RhTe(10-10)/Rb2S5(001) interface; r²SCAN+rVV10; shortest distance across: 3.41 Å; interface dipole: 0.54 eV
I41md TaP(001) on R-3c Ga2O3(01-12); r²SCAN+rVV10; shortest distance across: 2.07 Å
P-6m2 NbN(10-10) on I4/mmm Ba4Sb2O(001); r²SCAN+rVV10; shortest distance across: 2.70 Å; interface dipole: 1.80 eV
P-6c2 BaTiSi3O9(0001) on I-42d CdGeAs2(101); r²SCAN+rVV10; shortest distance across: 2.21 Å
PbCl2(100)/InSb(100) interface; r²SCAN+rVV10; shortest distance across: 2.67 Å
Fm-3m Au(111) on I4/mmm Sm2O2Te(103); r²SCAN+rVV10; shortest distance across: 2.37 Å; interface dipole: 1.43 eV
BaNb4O6(001)/LiF(100) interface; r²SCAN+rVV10; shortest distance across: 2.49 Å; interface dipole: 0.62 eV
Ag(111)/Cu3PSe4(010) interface; r²SCAN+rVV10; shortest distance across: 2.59 Å; interface dipole: 0.0252 eV
TaSi2(10-10)/CuGaSe2(110) interface; r²SCAN+rVV10; shortest distance across: 2.25 Å; interface dipole: -0.89 eV
P6/mmm TiB2(0001) on Cmcm CaSO4(001); r²SCAN+rVV10; shortest distance across: 2.04 Å; interface dipole: 1.87 eV
I4/mcm CuAl2(110) on Pm-3m CsBr(110); r²SCAN+rVV10; shortest distance across: 2.63 Å; interface dipole: 1.79 eV
TiAlN2(001) [rock salt (100)]/As2S3(010) interface; r²SCAN+rVV10; shortest distance across: 2.29 Å; interface dipole: -3.35 eV